Computed values

NbMo$_2$Te$_6$ (C2/m) by r²SCAN+rVV10 => average Nb-site bond length (10 nearest neighbors) 2.968 angstrom